Simulation summary

- YbRhIn4 (Pmma): PBEsol, Reuss's bound at 300 K B_R (300 K, PBEsol) 69.7 GPa
- CuSi2P3 (Imm2): PBEsol, Reuss's bound at 300 K B_R (300 K, PBEsol) 102.3 GPa
- cubic PaHfMo2 (Fm-3m, No. 225): PBEsol, Reuss's bound at 300 K B_R (300 K, PBEsol) 162 GPa
- wurtzite BeO: PBEsol, Reuss's bound at 300 K B_R (300 K, PBEsol) 207 GPa; vs expt.: bulk modulus = 220.1 GPa (298 K, isothermal)
- Cu2S (P43212): PBEsol, Reuss's bound at 300 K B_R (300 K, PBEsol) 103.7 GPa